At the r2SCAN and HSE06 level, Gd4O9Sr3 (R3, rhombohedral) shows a stiffness matrix element C15 of 2.3 GPa. At the r2SCAN level, Cu2O4W (P-1, triclinic) shows a stiffness matrix element C44 of 24.4 GPa, a stiffness matrix element C55 of 26.7 GPa, a stiffness matrix element C66 of 27.4 GPa, a stiffness matrix element C14 of -0.1 GPa, a stiffness matrix element C15 of -14.6 GPa and a stiffness matrix element C16 of -35.2 GPa. At the r2SCAN level, Li2CoSnS4 (Pc) shows a stiffness matrix element C44 of 20.5 GPa, a stiffness matrix element C55 of 18.6 GPa, a stiffness matrix element C66 of 15.2 GPa, a stiffness matrix element C15 of 0.5 GPa, a stiffness matrix element C25 of -0.1 GPa and a stiffness matrix element C35 of -0.7 GPa. At the r2SCAN+rVV10 level, GeHfTe3 (Pnma, orthorhombic) shows a stiffness matrix element C11 of 33.3 GPa, a stiffness matrix element C12 of 16.6 GPa, a stiffness matrix element C13 of 14.1 GPa, a stiffness matrix element C22 of 72.9 GPa, a stiffness matrix element C23 of 10.8 GPa and a stiffness matrix element C33 of 26.3 GPa.